Calculated properties

## Rh2Sr5Zn5 (C2/m, monoclinic)
r2SCAN results
field gradient Vzz (Rh): 3.64 ×10²¹ V/m²
field gradient's asymmetry (Rh): 0.30